AlAu3O6 in #12 was studied in HSE, where its shortest bond length from Al to its first coordination sphere equals 1.888 Å and its distance from Al to its farthest first-shell neighbor equals 1.958 Å.